crystal  symmetry  system  expt.  functional  remark  result
perovskite GdScO3  -  -  linear thermal expansion coefficient 10.9 10⁻⁶/K (orthorhombic perovskite, single crystal)  hybrid HSE06, quasi-harmonic to first order  -  average linear thermal expansion coefficient at 300 K (HSE06) 7.7 ppm/K; mean linear thermal expansion coefficient from 300 to 1000 K calculated with HSE06 8.96 ppm/K; Grüneisen γ (300 K, HSE06) 1.49; HSE06 thermal pressure coefficient at 300 K 3.93 MPa/K
monoclinic BaPdScTe3  P21/m  -  -  r2SCAN+rVV10  -  magnitude of the Pd quadrupole coupling constant 122 MHz; highest pure quadrupole resonance frequency of palladium 32.8 MHz; zz component of the Sc electric-field-gradient tensor in its principal axis system -0.89 ×10²¹ V/m²; quadrupole asymmetry parameter for scandium 0.81; magnitude of the Sc quadrupole coupling constant 4.74 MHz; highest pure quadrupole resonance frequency of scandium 0.944 MHz
SnReSSe3  Pm  -  -  r2SCAN+SOC  -  density of states within about 0.2 eV of the Fermi energy 0.459 states/eV per atom; highest spin magnetic moment among all atomic sites 1.477 μ_B; maximum absolute site-resolved orbital moment m_orb 0.030 μ_B
monoclinic Cu2ZnSiSTe3  Cm  -  -  r2SCAN meta-GGA  -  direction-averaged hole mass mh (harmonic mean) 0.277 m0
Cu2Ga2Se7Cl8  C2/c  -  -  r2SCAN+rVV10  -  Ga–Cl nearest-neighbor distance 2.16 angstrom; Cu–Cl nearest-neighbor distance 2.31 angstrom; dNN(Se–Se) 2.33 angstrom
melt-quenched amorphous aluminum silicon barium oxynitride (Al0.74Si0.18Ba0.08O0.874N0.45)  -  -  -  r2SCAN+rVV10  a learned potential made the glass  electronic dielectric constant 3.22; εs 9.44
monoclinic TlAgPdBr5  C2/c  -  -  r2SCAN+rVV10  -  occupied Pd 4d band center relative to the Fermi level -3.24 eV; Br 4p electron count per atom (filled states) 5.3; occupied Br 4p band center relative to the Fermi level -2.65 eV
monoclinic Cs4AuI2Cl  P2/m  -  -  r2SCAN+rVV10  -  Cs–Cl nearest-neighbor distance 3.52 angstrom; Cs–Au nearest-neighbor distance 3.58 angstrom; Cs–I nearest-neighbor distance 3.77 angstrom
triclinic Sc7V9O24  P1  -  -  r2SCAN+U and HSE06  -  static εr 14.2
tetragonal Ba2In2O5  P4/mmm  -  -  HSE06 with spin–orbit coupling  -  conductivity-to-relaxation-time ratio (undoped, a direction, 900 K) 0.0012 ×10¹⁸ per Ω m s; σc/τ (undoped, 900 K) 0.00049 ×10¹⁸ per Ω m s
rhombohedral BaMgPdGa  R3m  -  -  r2SCAN meta-GGA  -  Drude plasma frequency 4.35 eV; RMS Fermi velocity 5.25 ×10⁵ m/s; bulk resistivity × electron mean free path 15.3 ×10⁻¹⁶ Ω m²; ωp,min 2.11 eV; max. plasma freq. 5.11 eV; resistivity–mean free path product along the best axis 11.7 ×10⁻¹⁶ Ω m²
orthorhombic C3H10CdCl2O2S  Pna21  -  -  r2SCAN+rVV10  -  shear elastic modulus 6.8 GPa; modulus of elasticity in tension 17.5 GPa; negative ratio of transverse to axial strain 0.30; density 2.22 g/cm^3; bulk modulus of elasticity 14.2 GPa; universal anisotropy index A^U 0.56
trigonal Al6NP4As  P3m1  -  -  GW (G0W0@HSE06)  -  calculated band gap 1.50 eV
tetragonal MgPd2Pt5  I4/mmm  -  -  r2SCAN meta-GGA  -  Mg–Pt nearest-neighbor distance 2.76 angstrom; Pd–Pt nearest-neighbor distance 2.76 angstrom
tetragonal CaTi2Ir2  I4/mmm  -  -  r2SCAN meta-GGA  -  interband imaginary permittivity ε″ at 3 eV 12; interband imaginary permittivity ε″ at 5 eV 14
tetragonal VNb  P4/nmm  -  -  DFT (PBEsol)  -  in-plane ρ0 × λ (⊥ c) 4.319 10⁻¹⁶ Ω m²; ρλ along the c-axis 4.956 10⁻¹⁶ Ω m²
SrNiGe  Pnma  -  -  r2SCAN meta-GGA  -  zz component of the Sr electric-field-gradient tensor in its principal axis system -4.05 ×10²¹ V/m²; quadrupole asymmetry parameter for strontium 0.58; magnitude of the Sr quadrupole coupling constant 29.8 MHz; highest pure quadrupole resonance frequency of strontium 4.84 MHz; zz component of the Ni electric-field-gradient tensor in its principal axis system -2.91 ×10²¹ V/m²; quadrupole asymmetry parameter for nickel 0.57
tetragonal Y2Rh4GaGe3  P-4m2  -  -  r2SCAN meta-GGA  metallic, and in good metals electrons carry most of the heat  bulk-to-shear modulus ratio 4.05; longitudinal elastic wave velocity (vl) 4.92 km/s; transverse sound velocity 2.12 km/s; average sound velocity 2.39 km/s; Debye temp. 274 K; minimal lattice thermal conductivity (k_min) 0.76 W/m·K
tetragonal HfPdPt2  P4/mmm  -  -  r2SCAN meta-GGA  -  elastic stiffness C11 347 GPa; elastic stiffness C12 169 GPa; elastic stiffness C13 178 GPa; elastic stiffness C33 352 GPa; elastic stiffness C44 132 GPa; elastic stiffness C66 126 GPa
monoclinic Ca5VO6  C2/m  -  -  r2SCAN+U  -  mean αL (100 K) 4.0 ppm/K; mean αL (200 K) 9.1 ppm/K; mean αL (300 K) 11.1 ppm/K; mean αL (400 K) 11.9 ppm/K; mean αL (500 K) 12.4 ppm/K; mean αL (700 K) 12.8 ppm/K
Ta2CrFeRu2  C2/m  +1.5% uniaxial strain along [100]  -  r2SCAN meta-GGA  doubtful  total magnetic moment per atom 0.16 Bohr magnetons per atom
Ca2HfZrO6  P21/c  Li on Ca's site  -  r2SCAN with HSE06 band edges  -  zero-phonon energy for electron capture at a centre of charge 0 4.89 eV; Franck-Condon shift dFC for capture of an electron by a center of charge 0 1.27 eV; average phonon energy ⟨ħω⟩ for electron trapping at a defect of charge 0 50 meV; lower bound on the Huang–Rhys factor S for electron capture in charge state 0 25.3; classical activation energy for non-radiative electron capture by a centre of charge 0 2.57 eV; Eem (radiative e⁻ capture, initial charge 0) 3.61 eV
CoZn2Al6  P-62m  -  -  r2SCAN meta-GGA  -  formation energy -0.10 eV/atom
rhombohedral Ti4Ni3Rh  R-3m  -  -  r2SCAN meta-GGA  -  magnetisation μ0M 0.17 T; P(EF) 37 %
tetragonal Sr2Co4CuSb3  P-4m2  -  -  SevenNet-l3i5 (machine-learned potential)  -  formation energy -0.24 eV/atom
FeNbTe2  Pmna  -  -  r2SCAN+rVV10  -  Drude plasma frequency 2.01 eV; RMS Fermi velocity 3.15 ×10⁵ m/s; bulk resistivity × electron mean free path 40.0 ×10⁻¹⁶ Ω m²; ωp,min 1.25 eV; max. plasma freq. 2.65 eV; resistivity–mean free path product along the best axis 23.9 ×10⁻¹⁶ Ω m²
tetragonal YRu4Si2  P42/mnm  -  -  r2SCAN meta-GGA  -  average atomic basin volume of yttrium from Bader analysis 14.2 Å³; average atomic basin volume of ruthenium from Bader analysis 16.7 Å³; average atomic basin volume of silicon from Bader analysis 13.2 Å³
monoclinic Ni3PtGe4  Pm  -  -  r2SCAN meta-GGA  -  density 9.73 g/cm^3; energy above the lowest-energy combination of other phases 7 meV/atom; cohesive energy (E_coh) 4.71 eV/atom; N(EF) 0.32 per eV per atom
trigonal Ta2W2MoN5  P3m1  uniaxially strained by +0.8% along [0001]  -  PBEsol+DMFT  -  maximum long-time d-shell magnetic moment in the paramagnetic phase 0.135 μ_B; max. instantaneous d moment 1.706 μ_B; quasi-particle mass in units of the bare band mass 1.047
Li7CrN4  P42/nmc  -  -  r2SCAN meta-GGA  -  mean atomic spin moment of chromium including its induced spin density 1 μ_B
tetragonal ZrTaSi  I4/mmm  (001) face  -  r2SCAN meta-GGA  -  work function 3.05 eV
orthorhombic Ta2Pd8Al  Immm  -  -  r2SCAN meta-GGA  -  real part of the dielectric function at 633 nm 13; ε″(633 nm) 31